First-principles data

With HSE06 + SOC, we obtain for hole carriers in B2 BaS a S at carrier concentration 1e+18 cm⁻³ and T = 300 K of 584 μV K⁻¹, a S at carrier concentration 1e+19 cm⁻³ and T = 300 K of 387 μV K⁻¹, a S at carrier concentration 1e+20 cm⁻³ and T = 300 K of 200 μV K⁻¹ and a S at carrier concentration 1e+21 cm⁻³ and T = 300 K of 71 μV K⁻¹.

With r²SCAN, we obtain for the complex formed by a Mg substitutional on Hf and a Ti substitutional on Hf (Mg_Hf–Ti_Hf) in ordered Hf0.5Zr0.5O2 (space group No. 7) (an ordered alloy) a metastable acceptor level (0/−) above E_v of 0.26 eV and a metastable double acceptor level (−/2−) above E_v of 0.37 eV.

Calculations on Ag2Al3 (space group R-3m) with r²SCAN yield a Re(ε) at 633 nm of -23 and an ε″(633 nm) of 22.

Calculations on monoclinic Tl3LaNp2Te6 (space group No. 12) with r2SCAN+rVV10 shifted to the HSE06 gap yield a calculated offset of the absorption onset above the band gap of 0.77 eV, an E_onset (direct absorption, α = 10/μm) of 2.04 eV, an α_dir(589 nm) of 18 per μm and a limiting efficiency of a 0.5-micrometre-thick solar cell based on the direct absorption spectrum of 12.5 %.

Calculations on monoclinic Li3SnSiO4(BO3) (space group No. 11) with r²SCAN yield a mean net atomic charge of Li from Bader analysis of 0.91 e, a mean net atomic charge of Sn from Bader analysis of 2.62 e, a mean net atomic charge of Si from Bader analysis of 3.32 e, a mean net atomic charge of B from Bader analysis of 2.40 e and a mean net atomic charge of O from Bader analysis of -1.58 e.

With r²SCAN, we obtain for rhombohedral LaMg2Ag2Sn2 (space group No. 166) a σ_abs/V for a small spherical nanoparticle in water at λ = 400–700 nm of 11 μm²/μm³ and a σ_abs/V for a small spherical nanoparticle in water at λ = 700–1350 nm of 4.7 μm²/μm³.

Calculations on C23H13Cl2NO (space group P-1) with r2SCAN + SOC yield a valence-band spin splitting of 0.00 meV, a valence-band linear Rashba/Dresselhaus spin-splitting coefficient of 0.00 eV Å, a spin-splitting energy ΔE (CB) of 0.00 meV and a conduction-band spin-splitting coefficient α of 0.00 eV Å.

With r²SCAN, we obtain for triclinic Pr6Si4S17 (space group No. 2) (remark: 4f levels left out) an E_above_hull of 6 meV per atom and a mass per unit volume of 3.87 g/cm3. Experimentally, it has a density of 4.016 g/cm³ (triclinic, calculated from X-ray cell).